When K2SiF2Cl4 (#12) is calculated with r2SCAN meta-GGA, the ρ is 2.326 g/cc, the mean NN distance is 2.200 angstrom, the unit-cell edge length a is 10.96 angstrom, the lattice parameter b is 6.871 angstrom, the angle between the a and c axes of the conventional cell is 127.2 degrees and the mean bond length at the K site for 11-fold coordination is 3.283 angstrom.